Calculated properties

DFT (PBE) predicts that tetragonal Co10B4CTe (space group I422, #97) has a conventional cell volume of 300.4 Å³ and a number of atoms in the cell of 32.

r2SCAN meta-GGA predicts that tetragonal rubidium tetrachloromanganate(II) (space group I4/mmm, #139) (remark: not the ground state) has a conventional cell volume (14 atoms) of 412.7 Å³.

r2SCAN+U predicts that W18O49 (space group P2/m) has a conventional cell volume of 892.4 Å³ and a number of atoms in the cell of 67.

r2SCAN+U gives orthorhombic indium vanadate (space group Cmcm, #63) a conventional cell volume of 325.4 Å³, a number of atoms in the cell of 24 and a volume per atom of 13.56 Å³.

r2SCAN+rVV10 gives orthorhombic Zr3S4 (space group Cmmm, #65) a conventional cell volume of 272.7 Å³, a number of formula units Z of 2 and a volume per atom of 19.48 Å³.

r2SCAN+D3(BJ) gives TaNi2Te3 (space group P21/m) a conventional cell volume of 270.5 Å³, a number of atoms in the cell of 12 and a volume per atom of 22.54 Å³.

r2SCAN+D3(BJ) predicts that cubic Sr2AgAs (space group Fm-3m, #225) has a conventional cell volume (16 atoms) of 439.1 Å³.

r2SCAN meta-GGA predicts that rhombohedral Mn2Co5 (space group R-3m, #166) has a conventional cell volume (hexagonal axes, 21 atoms) of 244.9 Å³ and a volume per atom of 11.66 Å³.

PET-MAD-S 1.6 (machine-learned potential) predicts that tetragonal PtCd2Zn (space group P4/mmm, #123) has a conventional cell volume of 69.56 Å³, a number of formula units Z of 1 and a volume per atom of 17.39 Å³.

PET-OMAD-S (machine-learned potential) gives monoclinic Ta3NbO10 (space group Pm, #6) a conventional cell volume of 192.8 Å³ and a number of formula units Z of 1.

LAK gives Y2SbAs (space group P4/mmm) a conventional cell volume of 113.4 Å³, a number of formula units Z of 1 and a volume per atom of 28.36 Å³.

PET-MAD-S 1.6 (machine-learned potential) gives cubic MgZrNi2 (space group Fm-3m, #225) a conventional cell volume (16 atoms) of 238.8 Å³.